formula & symmetry & theory & result \\
\hline
TiCrFeGa & F-43m & r²SCAN & gallium 4s occupation number per atom 1.2; centroid of the occupied Ga 4s PDOS (E_VBM = 0) -7.68 eV; gallium 4p occupation number per atom 2.7; centroid of the occupied Ga 4p PDOS (E_VBM = 0) -3.42 eV \\
HgPbP14 & Pnma & r²SCAN & mercury 5d occupation number per atom 9.9; centroid of the occupied Hg 5d PDOS (E_VBM = 0) -6.92 eV; lead 6s occupation number per atom 1.9; centroid of the occupied Pb 6s PDOS (E_VBM = 0) -7.27 eV; lead 6p occupation number per atom 1.8; centroid of the occupied Pb 6p PDOS (E_VBM = 0) -2.82 eV \\
La2ZnGa4Al3 & P-4m2 & r²SCAN & lanthanum 5d occupation number per atom 2.2; centre of gravity of the occupied La 5d states with respect to the Fermi energy -2.79 eV; lanthanum 4f occupation number per atom 0.2; centre of gravity of the occupied La 4f states with respect to the Fermi energy -1.52 eV; zinc 3d occupation number per atom 9.9; centre of gravity of the occupied Zn 3d states with respect to the Fermi energy -7.84 eV \\
La8ZnBi5 & I-4 & r2SCAN+rVV10 & lanthanum 5d occupation number per atom 2.2; centre of gravity of the occupied La 5d states with respect to the Fermi energy -1.81 eV; lanthanum 4f occupation number per atom 0.1; centre of gravity of the occupied La 4f states with respect to the Fermi energy -1.53 eV; zinc 3d occupation number per atom 9.9; centre of gravity of the occupied Zn 3d states with respect to the Fermi energy -6.88 eV \\
U(PO4)Cl & Cmcm & r2SCAN+U & oxygen 2p occupation number per atom 4.9; centroid of the occupied O 2p PDOS (E_VBM = 0) -4.29 eV; chlorine 3p occupation number per atom 5.4; centroid of the occupied Cl 3p PDOS (E_VBM = 0) -2.16 eV \\
Y2GeSb & Cmcm & r2SCAN+rVV10 & yttrium 4d occupation number per atom 2.1; germanium 4s occupation number per atom 1.4; centre of gravity of the occupied Ge 4s states with respect to the Fermi energy -8.52 eV; germanium 4p occupation number per atom 3.0; centre of gravity of the occupied Ge 4p states with respect to the Fermi energy -2.52 eV; antimony 5s occupation number per atom 1.5 \\
Pd7SbP2 & I4/mmm & r²SCAN & palladium 4d occupation number per atom 9.2; centre of gravity of the occupied Pd 4d states with respect to the Fermi energy -3.52 eV; antimony 5s occupation number per atom 1.6; centre of gravity of the occupied Sb 5s states with respect to the Fermi energy -10.01 eV; antimony 5p occupation number per atom 3.3; centre of gravity of the occupied Sb 5p states with respect to the Fermi energy -4.52 eV \\
BaNiAs & Pnma & r2SCAN+rVV10 & barium 5p occupation number per atom 6.0; centre of gravity of the occupied Ba 5p states with respect to the Fermi energy -13.96 eV; nickel 3d occupation number per atom 9.0; centre of gravity of the occupied Ni 3d states with respect to the Fermi energy -1.77 eV; arsenic 4s occupation number per atom 1.7; centre of gravity of the occupied As 4s states with respect to the Fermi energy -11.09 eV \\
Y2Au15In2 & R-3m & r²SCAN & yttrium 4d occupation number per atom 1.9; centre of gravity of the occupied Y 4d states with respect to the Fermi energy -3.09 eV; gold 5d occupation number per atom 9.7; centre of gravity of the occupied Au 5d states with respect to the Fermi energy -4.56 eV; indium 5s occupation number per atom 1.4; centre of gravity of the occupied In 5s states with respect to the Fermi energy -5.44 eV \\
NiZnGa2 & Cmcm & r²SCAN & gallium 4p occupation number per atom 2.5; centre of gravity of the occupied Ga 4p states with respect to the Fermi energy -4.26 eV \\
Ta4InC3 & P63/mmc & r²SCAN & carbon 2p occupation number per atom 3.3; centre of gravity of the occupied C 2p states with respect to the Fermi energy -5.30 eV \\
Er2CuB4O10 & P21/c & r2SCAN+U & erbium 5d occupation number per atom 1.2; centroid of the occupied Er 5d PDOS (E_VBM = 0) -3.41 eV; copper 3d occupation number per atom 9.2; centroid of the occupied Cu 3d PDOS (E_VBM = 0) -3.43 eV; boron 2p occupation number per atom 1.0; centroid of the occupied B 2p PDOS (E_VBM = 0) -5.79 eV \\
C14H10CuN2O11Sr & P-1 & r2SCAN+rVV10 & nitrogen 2p occupation number per atom 3.4; centroid of the occupied N 2p PDOS (E_VBM = 0) -4.89 eV; hydrogen 1s occupation number per atom 0.5; centroid of the occupied H 1s PDOS (E_VBM = 0) -6.50 eV \\
RbNa6BiO6 & R-3m & r²SCAN & rubidium 4p occupation number per atom 5.9; centroid of the occupied Rb 4p PDOS (E_VBM = 0) -10.95 eV; bismuth 6s occupation number per atom 1.1; centroid of the occupied Bi 6s PDOS (E_VBM = 0) -7.89 eV; bismuth 6p occupation number per atom 1.2; centroid of the occupied Bi 6p PDOS (E_VBM = 0) -2.91 eV \\
K4Pa3SnO12 & Im-3m & r²SCAN & potassium 3p occupation number per atom 6.0; centre of gravity of the occupied K 3p states with respect to the Fermi energy -11.66 eV; protactinium 6d occupation number per atom 1.7; centre of gravity of the occupied Pa 6d states with respect to the Fermi energy -2.74 eV; protactinium 5f occupation number per atom 1.5; centre of gravity of the occupied Pa 5f states with respect to the Fermi energy -1.58 eV \\
Y3Co6Al2 & Im-3m & r²SCAN & yttrium 4d occupation number per atom 2.3; centre of gravity of the occupied Y 4d states with respect to the Fermi energy -2.15 eV; cobalt 3d occupation number per atom 7.8; centre of gravity of the occupied Co 3d states with respect to the Fermi energy -2.18 eV; aluminum 3p occupation number per atom 2.5; centre of gravity of the occupied Al 3p states with respect to the Fermi energy -2.90 eV \\